First-principles data

We ran vdW-DF-cx on rhombohedral Sb (#166) (under biaxial strain of +2% in the (0001) plane) and found that its energy relative to the unstrained cell is 6.316 meV/atom and its mean in-plane stress, positive in tension is 1.851 GPa.
We ran PET-OMat-S (machine-learned potential) on CdZn2O3 (Cm) (+0.75% uniaxial strain along [100]) and found that its energy relative to the unstrained cell is 0.205 meV/atom and its uniaxial stress, positive in tension is 0.643 GPa.
When antifluorite K2S (uniaxial ε_[111] = +3%, ε_⊥ = 0) is calculated with PBEsol, the energy relative to the unstrained cell is 2.649 meV/atom and the uniaxial stress, positive in tension is 0.883 GPa.
We ran r2SCAN on alpha-GeTe (R3m) (-2.4% biaxial strain in the (0001) plane) and found that its energy relative to the unstrained cell is 9.685 meV/atom and its mean in-plane stress, positive in tension is -2.300 GPa.
We ran revPBE on cubic ZnTe (+1.6% equibiaxial strain in (001), other strain components zero) and found that its energy relative to the unstrained cell is 4.018 meV/atom and its mean in-plane stress, positive in tension is 1.309 GPa.
When Bi4O4SeTe (C2/m) (+1.5% uniaxial strain along [001]) is calculated with PBE, the energy relative to the unstrained cell is 1.299 meV/atom and the uniaxial stress, positive in tension is 1.501 GPa.
When rock-salt NaBr (Fm-3m) (+3% biaxial strain in the (111) plane, other dimensions held) is calculated with PBEsol, the energy relative to the unstrained cell is 5.074 meV/atom and the mean in-plane stress, positive in tension is 1.311 GPa.
We ran LAK on zinc-blende GaAs (#216) (under biaxial strain of +1.5% in the (001) plane) and found that its energy relative to the unstrained cell is 3.929 meV/atom and its mean in-plane stress, positive in tension is 1.550 GPa.
When C (R-3m) (-3% biaxial strain in the (0001) plane) is calculated with GFN1-xTB (tight binding), the energy relative to the unstrained cell is 78.85 meV/atom and the mean in-plane stress, positive in tension is -52.28 GPa.
When LiPN2 (I-42d) (-1% uniaxial strain along [100]) is calculated with AM05, the energy relative to the unstrained cell is 0.629 meV/atom and the uniaxial stress, positive in tension is -1.884 GPa.
When In3Ga3WO12 (#146) (under biaxial strain of +1% in the (0001) plane) is calculated with PET-OMat-S (machine-learned potential), the energy relative to the unstrained cell is 1.176 meV/atom and the mean in-plane stress, positive in tension is 1.603 GPa.
We ran PBE on MgMoN2 (#194) (under biaxial strain of +2% in the (0001) plane) and found that its energy relative to the unstrained cell is 15.27 meV/atom and its mean in-plane stress, positive in tension is 11.85 GPa.